Calculated properties

Ca$_{2}$MgPd$_{3}$Al$_{4}$ (P-4m2) was studied in DFT-r2SCAN, where its states at the Fermi level per eV per atom of its element (Ca 3d) equals 0.47, its states at the Fermi level per eV per atom of its element (Pd 4d) equals 0.21 and its states at the Fermi level per eV per atom of its element (Al 3p) equals 0.66. Cd$_{2}$Sn$_{2}$P$_{3}$Sb (C2) was studied in DFT-r2SCAN, where its lowest optical phonon at the zone centre (negative if imaginary) equals 50.73 cm⁻¹. Holes in cubic CsSnBr3 (Pm-3m) was studied in HSE06 + SOC, where its highest power factor over relaxation time (300 K) equals 0.80 ×10¹⁰ W/(m K² s), its highest power factor over relaxation time (600 K) equals 2.3 ×10¹⁰ W/(m K² s) and its highest power factor over relaxation time (900 K) equals 4.7 ×10¹⁰ W/(m K² s). Within DFT-r2SCAN, Cu$_{2}$Al$_{2}$Te$_{3}$S (C2) is found to have a magnetic moment of 0.00 μB per atom. InGeP (P3m1) ((0001) plane strained biaxially by +0.75%) was studied in DFT-r2SCAN, where its energy relative to the unstrained cell equals 1.144 meV/atom and its mean in-plane stress, positive in tension equals 1.084 GPa. Within DFT-r2SCAN, YMgPd$_{5}$As$_{2}$ (P4/mmm) is found to have a formation energy of -0.76 eV per atom. Within DFT-PBEsol, GaScAl$_{3}$N$_{5}$ (P1) is found to have a bulk modulus of 184 GPa. A (100) slab of WMo$_{3}$ (P4/mmm) (terminated by 2 Mo, with WMo beneath) was studied in DFT-r2SCAN, where its work function equals 3.79 eV. HfTaNb$_{2}$ (P4/mmm) was studied in DFT-r2SCAN, where its electrons per atom (filled shells, Hf 5d) equals 2.9, its band centre from the Fermi level (filled shells, Hf 5d) equals -1.49 eV, its electrons per atom (filled shells, Ta 5d) equals 4.0, its band centre from the Fermi level (filled shells, Ta 5d) equals -1.73 eV, its electrons per atom (filled shells, Nb 4d) equals 4.3 and its band centre from the Fermi level (filled shells, Nb 4d) equals -1.64 eV. Ce$_{2}$NiCrS$_{5}$ (Cmc2$_{1}$) was studied in DFT-HSE06, where its calculated gap of one spin equals 1.07 eV. Within DFT-r2SCAN, TaNi$_{4}$Ga (C2/m) is found to have a quadrupole coupling size (Ga) of 12.6 MHz and a highest NQR line (Ga) of 6.35 MHz. AuAlSe2 (P-4m2) was studied in DFT (LDA), where its lowest optical phonon at the zone centre (negative if imaginary) equals -92.92 cm⁻¹. Within DFT-r2SCAN, Sc$_{2}$Pd$_{4}$GaAl (P-3m1) is found to have an electrons per atom (filled shells, Sc 3d) of 1.7, a band centre from the Fermi level (filled shells, Sc 3d) of -2.24 eV, an electrons per atom (filled shells, Pd 4d) of 9.3, a band centre from the Fermi level (filled shells, Pd 4d) of -3.58 eV, an electrons per atom (filled shells, Ga 4s) of 1.3 and a band centre from the Fermi level (filled shells, Ga 4s) of -6.72 eV. Fe$_{7}$Co (Im-3m) (double counting: fixed, bands: r2scan, kelvin: 600) was studied in r2SCAN+DMFT at 600 K with a fixed double counting, paramagnetic, where its paramagnet's gap by DMFT equals 0.0 eV, its paramagnet's largest lasting local moment along one axis by DMFT equals 1.95 μB and its largest instantaneous local moment along one axis by DMFT equals 2.42 μB. SmNiRuGe$_{2}$ (I-4m2) was studied in DFT-HSE06 (remark: doubtful: the cell isn't fully relaxed), where its magnetic moment equals 1.07 μB per atom. Within r2SCAN+rVV10, a (112) slab of Er$_{2}$RhSi$_{3}$ (Fmmm) is found to have a work function of 3.99 eV. Ti$_{3}$SiN (Cmcm) was studied in DFT-r2SCAN, where its permittivity at 633 nm (ε1) equals -0.29 and its permittivity at 633 nm (ε2) equals 18. Within SevenNet-0 (machine-learned potential), SrPt3Ag2 (P6/mmm) is found to have a volume of 19.8 Å³ per atom. TiGeTe$_{4}$ (Cmc2$_{1}$) was studied in r2SCAN + SOC (remark: The undoped crystal's own electrons and holes change the coefficient by 10 μV/K or more up to 10¹⁸ per cm³ at 300 K, up to 10¹⁹ at 600 K and up to 10²⁰ at 900 K, and the second set's often at heavier doping and lower temperature too. Those values hang on the gap, and on giving electrons and holes the same relaxation time. r2SCAN usually makes a gap too narrow), where its undoped Seebeck coefficient (a, 300 K) equals -109 μV/K, its undoped Seebeck coefficient (a, 600 K) equals -29 μV/K, its undoped Seebeck coefficient (a, 900 K) equals 45 μV/K, its undoped Seebeck coefficient (b, 300 K) equals -106 μV/K, its undoped Seebeck coefficient (b, 600 K) equals -24 μV/K and its undoped Seebeck coefficient (b, 900 K) equals 11 μV/K. Within DFT-r2SCAN, MnSi$_{3}$P$_{5}$ (P1) is found to have a shear modulus of 101 GPa and a Young's modulus of 238 GPa. Within DFT-r2SCAN, weberite-type Na$_{2}$ZnAlF$_{7}$ is found to have a quadrupole coupling size (Al) of 2.04 MHz and a highest NQR line (Al) of 0.604 MHz. Holes in the valence band of MgCdTe$_{2}$ (I-42d) was studied in HSE06 + SOC, where its Seebeck coefficient at 900 K (doping 1e+18 per cm³) equals 659 μV/K, its Seebeck coefficient at 900 K (doping 1e+19 per cm³) equals 461 μV/K, its Seebeck coefficient at 900 K (doping 1e+20 per cm³) equals 268 μV/K and its Seebeck coefficient at 900 K (doping 1e+21 per cm³) equals 109 μV/K. Pd (100) [Fm-3m]/ThOS (001) [P4/nmm] was studied in r2SCAN+rVV10 (remark: this method failed a lab check: work of separation), where its work of separation equals 2.28 J/m². Within r2SCAN+D3(BJ), InPTe (C2/m) is found to have a mean distance from the Te site to its 3 nearest neighbours of 2.840 Å. Within r2SCAN+rVV10, BaSrSn$_{2}$Bi (Imm2) is found to have a resistivity times mean free path along worst axis of 42.4 ×10⁻¹⁶ Ω m². Within r2SCAN+rVV10, CdC5N4H5Cl3 (P21/c) is found to have a bulk modulus of 18 GPa. Within DFT-r2SCAN, Y2Pd3Ag2 (C2/m) is found to have a volume of 19.7 Å³ per atom. Ta2Ga3Al3 (P-4m2) was studied in DFT-r2SCAN, where its bulk modulus equals 145 GPa. Within DFT-r2SCAN, AgMnTaS$_{4}$ (Imma) is found to have a nearest neighbours (Ta–S) of 2.45 Å, a nearest neighbours (Ag–S) of 2.46 Å and a nearest neighbours (Mn–S) of 2.47 Å. A zirconium dopant on an yttrium site (ZrY) in YPSe$_{3}$S (P-1) was studied in r2SCAN+rVV10 with HSE06 band edges, where its unpaired electrons (charge +1) equals 0.00, its unpaired electrons (charge 0) equals 1 and its unpaired electrons (charge -1) equals 0.00. CdFe$_{2}$I$_{2}$Br$_{6}$ (P-3) was studied in r2SCAN+U+rVV10, where its electrons per atom (filled shells, Br 4p) equals 5.5 and its band centre from the valence band top (filled shells, Br 4p) equals -2.38 eV. Within SevenNet-0 (machine-learned potential), Ba2MgS2I2 (I4/mmm) is found to have a lowest optical phonon at the zone centre (negative if imaginary) of 45.64 cm⁻¹.